First-principles data

DFT (r2SCAN) run on Pd₅Mg₃ (space group Cmmm, #65) finished: unscreened plasma energy of free electrons = 5.54 eV, least unscreened plasma energy over polarisations = 5.03 eV, plasmonic quality −ε1/ε2 at 633 nm = 0.48, sunlight absorbed by an opaque piece = 35 %, daylight through a 10 nm film = 27 %, width of hyperbolic range = 0.00 eV
DFT (r2SCAN) run on GdIr2 (space group Fd-3m) finished: unscreened plasma energy of free electrons = 2.78 eV, lowest plasmon = 14.55 eV, plasmonic quality −ε1/ε2 at 633 nm = 0.24, sunlight absorbed by an opaque piece = 34 %, daylight through a 10 nm film = 13 %, mean interband ε2 from 800 to 2500 nm = 60
DFT (r2SCAN) run on UMn2Ge2 (space group I4/mmm) finished: unscreened plasma energy of free electrons = 1.94 eV, lowest plasmon = 15.81 eV, sunlight absorbed by an opaque piece = 51 %, daylight through a 10 nm film = 26 %, mean interband ε2 from 800 to 2500 nm = 26
DFT (r2SCAN) run on OsCaRa₂O₆ (space group Fm3̄m, #225) finished: unscreened plasma energy of free electrons = 0.77 eV, lowest plasmon = 0.79 eV, width of clear window above plasmon = 0.26 eV, sunlight absorbed by an opaque piece = 79 %, daylight through a 10 nm film = 84 %, mean interband ε2 from 800 to 2500 nm = 1.8
DFT (r2SCAN) run on Ga₄Au₃Ba₂Si (space group P4̄m2, #115) finished: unscreened plasma energy of free electrons = 4.04 eV, least unscreened plasma energy over polarisations = 2.30 eV, lowest plasmon = 11.49 eV, plasmonic quality −ε1/ε2 at 633 nm = 0.38, sunlight absorbed by an opaque piece = 37 %, daylight through a 10 nm film = 27 %
r2SCAN+rVV10 run on TlRb₂TeSe (space group P2₁/m, #11) finished: unscreened plasma energy of free electrons = 2.55 eV, least unscreened plasma energy over polarisations = 0.09 eV, lowest plasmon = 1.75 eV, interband onset = 1.94 eV, width of clear window above plasmon = 0.18 eV, sunlight absorbed by an opaque piece = 71 %
DFT (r2SCAN) run on Pd₂Co (space group Immm, #71) finished: unscreened plasma energy of free electrons = 6.38 eV, least unscreened plasma energy over polarisations = 5.63 eV, plasmonic quality −ε1/ε2 at 633 nm = 0.47, sunlight absorbed by an opaque piece = 31 %, daylight through a 10 nm film = 17 %, width of hyperbolic range = 0.00 eV
DFT (r2SCAN) run on IrRhLa₂B₂N₂ (space group P4̄m2, #115) finished: unscreened plasma energy of free electrons = 3.68 eV, least unscreened plasma energy over polarisations = 3.50 eV, lowest plasmon = 12.42 eV, sunlight absorbed by an opaque piece = 58 %, daylight through a 10 nm film = 31 %, width of hyperbolic range = 0.00 eV
DFT (r2SCAN) run on MoTa₅ (space group P2/m, #10) finished: unscreened plasma energy of free electrons = 6.06 eV, least unscreened plasma energy over polarisations = 5.99 eV, lowest plasmon = 22.49 eV, plasmonic quality −ε1/ε2 at 633 nm = 0.05, sunlight absorbed by an opaque piece = 34 %, daylight through a 10 nm film = 27 %
DFT (r2SCAN) run on PtTi₂As₂ (space group P6₃/mmc, #194) finished: unscreened plasma energy of free electrons = 1.97 eV, least unscreened plasma energy over polarisations = 1.82 eV, lowest plasmon = 7.00 eV, sunlight absorbed by an opaque piece = 46 %, daylight through a 10 nm film = 26 %, width of hyperbolic range = 0.00 eV
DFT (r2SCAN) run on AlCo₂Gd₂ (space group Immm, #71) finished: unscreened plasma energy of free electrons = 3.54 eV, least unscreened plasma energy over polarisations = 2.69 eV, lowest plasmon = 13.92 eV, plasmonic quality −ε1/ε2 at 633 nm = 0.05, sunlight absorbed by an opaque piece = 42 %, daylight through a 10 nm film = 24 %
DFT (r2SCAN) run on GaPdIrHf (space group I4̄m2, #119) finished: unscreened plasma energy of free electrons = 1.82 eV, least unscreened plasma energy over polarisations = 1.67 eV, lowest plasmon = 17.27 eV, sunlight absorbed by an opaque piece = 46 %, daylight through a 10 nm film = 20 %, width of hyperbolic range = 0.00 eV